Fe3Co3Zn2 (R-3m) / r2SCAN meta-GGA / net moment per formula unit 13.57 μB
V2TiReS8 (vanadium titanium rhenium sulfide) (Pmm2) / r2SCAN+D3(BJ) (remark: another spin order may be lower) / total spin moment per formula unit 1.15 μB
LaMnB4C (Cmmm) / r2SCAN meta-GGA / total spin moment 0.00 μB/formula unit
quadruple perovskite CeCu3Fe4O12 (Im-3) / r2SCAN+U / net moment 0.00 μB/formula unit